{"compound": "Si", "system": "substitutional Ga adjacent to substitutional Sn", "method": "r2SCAN", "lowest energy found relative to the nearest pair (charge -1, 3.85 Å apart) [eV]": -0.01, "lowest energy found relative to the nearest pair (charge -1, 4.52 Å apart) [eV]": -0.05, "lowest energy found relative to the nearest pair (charge -1, 5.45 Å apart) [eV]": -0.04}